DFT results

Task: estimate the PBEsol result for the (001) surface of AgCu4 (P4/nmm) (17.1 Å film) (remark: doubtful).
Answer: WF 4.55 eV

Task: estimate the r2SCAN result for a (110) film of MnCo2Al (about 10 Å thick).
Answer: WF 4.76 eV

Q: What does r2SCAN give for the (0001) ordered Hf0.25Zr0.75Ru surface (#166) (terminated by half a plane of Ru, with Zr, Ru, Zr, Ru and Hf beneath)?
A: The WF is 3.61 eV.

Task: estimate the r2SCAN result for the (100) ZnVSF5 surface (#2) (F-terminated, with F beneath).
Answer: WF 6.29 eV

Q: What does mBEEF give for the (001) CaMgIn surface (#129) (16.4 Å thin film)?
A: The WF is 3.01 eV.

Q: What does r2SCAN give for the (11-21) ErPtSn surface (#189) (terminated by 2 Pt, with 2 Er beneath)?
A: The WF is 3.72 eV.

Task: estimate the r2SCAN result for the (10-11) TiCr3Al2C2 surface (#156) (Ti-terminated, with C beneath).
Answer: WF 4.11 eV

Q: What does r2SCAN give for the (010) Co3Si surface (#63) (3.7 Å thin film)?
A: The WF is 4.52 eV.

Q: What does r2SCAN give for the (0001) ZrCuGa surface (#194) (CuGa-terminated, with Zr beneath)?
A: The WF is 4.77 eV.

Q: What does r2SCAN+rVV10 give for the (100) surface of YCo2BGe (I4mm) (7.4 Å film)?
A: The WF is 3.81 eV.

Q: What does PBEsol+SOC give for a sheet of PuCl3 (remark: doubtful)?
A: The WF is 5.28 eV.

Task: estimate the PBEsol result for the (201) TmCoGe surface (#62) (NM calculation).
Answer: WF 3.74 eV

Q: What does r2SCAN give for the (100) surface of Mg2TiRh5B2 (P4/mbm) (ending in Rh over Mg)?
A: The WF is 4.14 eV.

Task: estimate the r2SCAN+rVV10 result for the (10-17) MgZr2 surface (#166).
Answer: WF 3.75 eV

Q: What does r2SCAN give for the (10-1) surface of TiNb2C2 (C2/c)?
A: The WF is 3.84 eV.

Q: What does r2SCAN+rVV10 give for the (001) surface of Gd3MnI3 (P21/m) (ending in I over I and Gd)?
A: The WF is 3.34 eV.